Computed values

optB86b-vdW gives Bi2OS2 [P4/nmm] a total magnetic moment per formula unit of 0.00 μB.

r²SCAN+D4 gives As3PTeS4 [P21/m] a total magnetic moment per formula unit of 0.00 μB.

DFT-PBE gives EuInRh2 [Cmcm] a total magnetic moment per formula unit of 6.57 μB.

DFT-PBE gives Co4Ge8NiTi9 [Immm] a total magnetic moment per formula unit of 0.00 μB.

DFT-r2SCAN predicts that Ca7F48FeNb8 [P-1] (remark: the magnetic order is undecided) has a total magnetic moment per formula unit of 4.00 μB.

DFT-r2SCAN predicts that Rb2Te [P6_3/mmc] has a total magnetic moment per formula unit of 0.00 μB.

r²SCAN+D4 gives OS2Sb2 [Pnma] a total magnetic moment per formula unit of 0.00 μB.

DFT-r2SCAN predicts that RuSb [Pnma] has a total magnetic moment per formula unit of 0.00 μB.